trigonal ThY2BaO6 in P-3m1, no. 164 by r²SCAN -> unit-cell volume 154.1 Å³, number of atoms in the cell 10
monoclinic CrLi2O3 in Cc, no. 9 by PET-OMat-S (machine-learned potential) -> unit-cell volume (Z = 4) 204.6 Å³, volume per atom 8.525 Å³
tetragonal Ru3MoZr4 in P4/mmm, no. 123 by r²SCAN -> unit-cell volume (8 atoms) 141.0 Å³
monoclinic KFrTe5 in Cm, no. 8 by r2SCAN+rVV10 -> unit-cell volume (14 atoms) 564.5 Å³
β-YF3 by r²SCAN -> unit-cell volume (Z = 4) 191.5 Å³, volume per atom 11.97 Å³
SrAuZn3 in Fmm2 by PET-OMat-S (machine-learned potential) -> unit-cell volume 429.2 Å³, number of formula units Z 4
hexagonal ZnNb5 in P-62m, no. 189 by r2SCAN+SOC -> unit-cell volume (6 atoms) 106.7 Å³, volume per atom 17.78 Å³
tetragonal SnCsBr3 in I4/mcm, no. 140 by GGA-PBEsol -> unit-cell volume (20 atoms) 755.4 Å³
face-centered cubic Ar by rVV10 -> unit-cell volume 137.0 Å³, number of atoms in the cell 4
orthorhombic Pt2NiRh21 in Immm, no. 71 by SevenNet-l3i5 (machine-learned potential) -> unit-cell volume 683.8 Å³, number of formula units Z 2
cubic Pd2LiSb in Fm-3m, no. 225 by r²SCAN -> unit-cell volume 253.1 Å³, number of formula units Z 4
tetragonal WCo2Si2 in I4/mmm, no. 139 by HSE -> unit-cell volume 119.5 Å³, number of formula units Z 2
orthorhombic PdPtSi2 in Pmn2_1, no. 31 by vdW-DF -> unit-cell volume (Z = 2) 129.1 Å³
Ni2SeS in Cmm2 by r²SCAN -> unit-cell volume (16 atoms) 278.4 Å³
NaHF2 in I4/mcm by r²SCAN -> unit-cell volume 152.3 Å³, number of atoms in the cell 16
tetragonal NbYN2Cl2 in I4mm, no. 107 by r2SCAN+D4 -> unit-cell volume 234.4 Å³, number of formula units Z 2, volume per atom 19.53 Å³